First-principles data

Within HSE, a selenium vacancy in Ba2 Se2 Te1 (space group I4/mmm) is found to have an E(2+/0) - E_VBM of 0.25 eV and an E_CBM - E(2+/0) of 1.72 eV.

Within r2SCAN with HSE06 band edges, nickel substituting for zinc in columbite-type zinc metavanadate is found to have an E(2+/+) - E_VBM of 0.88 eV, an E_CBM - E(2+/+) of 2.62 eV, an E(+/0) - E_VBM of 1.03 eV and an E_CBM - E(+/0) of 2.47 eV.